1. C16H15CdClN2O2S (P-1): r2SCAN+rVV10 ΔE_hull 221 meV/atom, cohesive energy of the solid 4.90 eV per atom, crystal density 1.82 g/cm^3
2. K3S8Tm3Zr (R-3m): r2SCAN+rVV10 (remark: 4f levels left out) ΔE_hull 0.0 meV/atom, crystal density 4.19 g/cm^3
3. Ti15VO24 (P1): r2SCAN+U ΔE_hull 9 meV/atom, crystal density 4.44 g/cm^3
4. Na2Np2S6U (C2/m): r2SCAN+rVV10 ΔE_hull 57 meV/atom, cohesive energy of the solid 5.16 eV per atom, crystal density 5.66 g/cm^3, energy of formation including the spin-orbit interaction -1.809 eV per atom
5. O7P2V (P21): r2SCAN+U ΔE_hull 0.0 meV/atom, crystal density 2.97 g/cm^3
6. Ga2I8Sn (C2/m): r2SCAN+rVV10 ΔE_hull 17 meV/atom, cohesive energy of the solid 2.45 eV per atom, crystal density 4.42 g/cm^3, energy of formation including the spin-orbit interaction -0.514 eV per atom
7. CeP2S7Tl2 (P21/c): r2SCAN+rVV10 ΔE_hull 0.0 meV/atom, cohesive energy of the solid 4.04 eV per atom, crystal density 4.60 g/cm^3, energy of formation including the spin-orbit interaction -0.870 eV per atom
8. Pu2ScSe6Tl3 (C2/m): r2SCAN+rVV10 ΔE_hull 6 meV/atom, cohesive energy of the solid 4.32 eV per atom, crystal density 7.88 g/cm^3, energy of formation including the spin-orbit interaction -1.359 eV per atom